{"formula": "Rh₂CoTeO₈", "sg": "Cmmm, orthorhombic", "xc": "r2SCAN+U", "occupation n_3d per Co atom": 7.0, "mean energy of the filled cobalt 3d states measured from the Fermi level [eV]": -3.98, "occupation n_4d per Rh atom": 7.0, "mean energy of the filled rhodium 4d states measured from the Fermi level [eV]": -3.15, "occupation n_5s per Te atom": 0.8, "mean energy of the filled tellurium 5s states measured from the Fermi level [eV]": -11.17}
{"formula": "Ni₂Mg₅Ca", "sg": "Immm, orthorhombic", "xc": "r2SCAN meta-GGA", "occupation n_3d per Ni atom": 9.2, "mean energy of the filled nickel 3d states measured from the Fermi level [eV]": -1.45}
{"formula": "RhNiY₂O₆", "sg": "P2₁/c, monoclinic", "xc": "r2SCAN+U", "occupation n_4d per Y atom": 1.2, "mean energy of the filled yttrium 4d states measured from the Fermi level [eV]": -3.90, "occupation n_3d per Ni atom": 8.2, "mean energy of the filled nickel 3d states measured from the Fermi level [eV]": -3.39, "occupation n_4d per Rh atom": 7.0, "mean energy of the filled rhodium 4d states measured from the Fermi level [eV]": -3.34}
{"formula": "ScCo2", "sg": "Fd-3m", "xc": "r2SCAN meta-GGA", "occupation n_3d per Sc atom": 2.0, "mean energy of the filled scandium 3d states measured from the Fermi level [eV]": -2.24, "occupation n_3d per Co atom": 7.8, "mean energy of the filled cobalt 3d states measured from the Fermi level [eV]": -2.46}
{"formula": "Sr2CuSn3", "sg": "Fmmm", "xc": "r2SCAN meta-GGA", "occupation n_3d per Cu atom": 9.8, "mean energy of the filled copper 3d states measured from the Fermi level [eV]": -3.08, "occupation n_5s per Sn atom": 1.5, "mean energy of the filled tin 5s states measured from the Fermi level [eV]": -7.63, "occupation n_5p per Sn atom": 3.4, "mean energy of the filled tin 5p states measured from the Fermi level [eV]": -2.34}
{"formula": "VHP₂O₇", "sg": "P2₁, monoclinic", "xc": "r2SCAN+U", "occupation n_3d per V atom": 3.0, "V 3d-band center vs. VBM (occupied states) [eV]": -2.34, "occupation n_1s per H atom": 0.3, "H 1s-band center vs. VBM (occupied states) [eV]": -9.75, "occupation n_3p per P atom": 1.1, "P 3p-band center vs. VBM (occupied states) [eV]": -7.31}
{"formula": "Hf4Nb2Al3C3", "sg": "C2/c", "xc": "r2SCAN meta-GGA", "occupation n_2p per C atom": 3.2, "mean energy of the filled carbon 2p states measured from the Fermi level [eV]": -3.85}
{"formula": "TiU₃K₄O₁₂", "sg": "I4/mmm, tetragonal", "xc": "r2SCAN+U", "occupation n_3p per K atom": 6.0, "K 3p-band center vs. VBM (occupied states) [eV]": -12.59, "occupation n_6d per U atom": 1.6, "U 6d-band center vs. VBM (occupied states) [eV]": -4.05, "occupation n_5f per U atom": 2.5, "U 5f-band center vs. VBM (occupied states) [eV]": -2.08}
{"formula": "PdPtSb4", "sg": "P21/c", "xc": "r2SCAN meta-GGA", "occupation n_5p per Sb atom": 3.3, "mean energy of the filled antimony 5p states measured from the Fermi level [eV]": -3.21}
{"formula": "Pb₂SBr₂", "sg": "Cmcm, orthorhombic", "xc": "r2SCAN+rVV10", "occupation n_6s per Pb atom": 2.0, "Pb 6s-band center vs. VBM (occupied states) [eV]": -6.98, "occupation n_6p per Pb atom": 1.4, "occupation n_3p per S atom": 4.7, "S 3p-band center vs. VBM (occupied states) [eV]": -1.78, "occupation n_4p per Br atom": 5.4}
{"formula": "TaNb12Sb3", "sg": "Pmmm", "xc": "r2SCAN meta-GGA", "occupation n_5p per Sb atom": 3.3, "mean energy of the filled antimony 5p states measured from the Fermi level [eV]": -4.26}
{"formula": "NaRb₂I₃", "sg": "Immm, orthorhombic", "xc": "r2SCAN+rVV10", "occupation n_4p per Rb atom": 6.0, "Rb 4p-band center vs. VBM (occupied states) [eV]": -9.52, "occupation n_5p per I atom": 5.7, "I 5p-band center vs. VBM (occupied states) [eV]": -0.69}
{"formula": "AgPdSn2F11", "sg": "C2/m", "xc": "r2SCAN meta-GGA", "occupation n_4d per Ag atom": 9.9, "Ag 4d-band center vs. VBM (occupied states) [eV]": -0.74, "occupation n_4d per Pd atom": 8.2, "Pd 4d-band center vs. VBM (occupied states) [eV]": -2.60, "occupation n_5s per Sn atom": 0.5, "Sn 5s-band center vs. VBM (occupied states) [eV]": -8.85}
{"formula": "Ru₄TaHf₅", "sg": "P4/mmm, tetragonal", "xc": "r2SCAN meta-GGA", "occupation n_5d per Hf atom": 2.9, "mean energy of the filled hafnium 5d states measured from the Fermi level [eV]": -2.67, "occupation n_5d per Ta atom": 4.0, "mean energy of the filled tantalum 5d states measured from the Fermi level [eV]": -1.60, "occupation n_4d per Ru atom": 7.4, "mean energy of the filled ruthenium 4d states measured from the Fermi level [eV]": -2.75}
{"formula": "Cu2O(SeO3)", "sg": "P213", "xc": "r2SCAN+U", "occupation n_3d per Cu atom": 9.2, "Cu 3d-band center vs. VBM (occupied states) [eV]": -3.24, "occupation n_4p per Se atom": 2.1, "Se 4p-band center vs. VBM (occupied states) [eV]": -5.15, "occupation n_2p per O atom": 5.0, "O 2p-band center vs. VBM (occupied states) [eV]": -3.20}
{"formula": "Ca₆Ge₂NS", "sg": "P2₁/c, monoclinic", "xc": "r2SCAN+rVV10", "occupation n_4s per Ge atom": 1.7, "mean energy of the filled germanium 4s states measured from the Fermi level [eV]": -7.15, "occupation n_4p per Ge atom": 4.2, "mean energy of the filled germanium 4p states measured from the Fermi level [eV]": -0.69, "occupation n_2p per N atom": 4.9, "mean energy of the filled nitrogen 2p states measured from the Fermi level [eV]": -1.82}